Calculated properties

r2SCAN predicts that MnIr5 (Amm2) has a C44 of 173 GPa, a C55 of 87.4 GPa and a C66 of 112 GPa.
r2SCAN gives GaCuGeS4 (I-4, #82) a C11 of 78.9 GPa, a C12 of 35.7 GPa, a C13 of 39.6 GPa, a C33 of 85.1 GPa, a C44 of 44.5 GPa and a C66 of 47.8 GPa.
r2SCAN+rVV10 predicts that Ba4SbS2 (Cmcm, #63) has a C44 of 11.5 GPa, a C55 of 20.6 GPa and a C66 of 28.9 GPa.
r2SCAN predicts that ordered Ba0.5Sr0.5O (R-3m, #166) has a C11 of 141 GPa, a C12 of 51.6 GPa, a C13 of 54.9 GPa, a C33 of 146 GPa, a C44 of 49.0 GPa and a C14 of 4.6 GPa.